First-principles data

antifluorite Mg2Sn (Fm-3m), temperature: 600 by self-consistent phonons (a learned potential corrected by r2SCAN, on DFT's structure as the potential relaxed it when warm) -> SCPH vibrational entropy S_vib at 600 K (r2SCAN-corrected potential) 151.5 J/(mol K), dynamical stabilization temperature (SCPH, r2SCAN-corrected potential) 0.0 K, degree of anharmonicity σ at 600 K from SCPH with a machine-learned potential corrected to r2SCAN, neglecting zero-point vibrations 0.32
NaCd2SbTe (P3m1), temperature: 600 by self-consistent phonons (a learned potential corrected by r2SCAN, on DFT's structure as the potential relaxed it when warm) -> SCPH vibrational entropy S_vib at 600 K (r2SCAN-corrected potential) 326.5 J/(mol K), dynamical stabilization temperature (SCPH, r2SCAN-corrected potential) 0.0 K
Cs-Ba-Sn-Bi compound CsBa3SnBi (R3m), temperature: 600 by self-consistent phonons (a learned potential corrected by r2SCAN, on DFT's structure as the potential relaxed it when warm) -> SCPH vibrational entropy S_vib at 600 K (r2SCAN-corrected potential) 440.4 J/(mol K), dynamical stabilization temperature (SCPH, r2SCAN-corrected potential) 0.0 K, degree of anharmonicity σ at 600 K from SCPH with a machine-learned potential corrected to r2SCAN, neglecting zero-point vibrations 0.38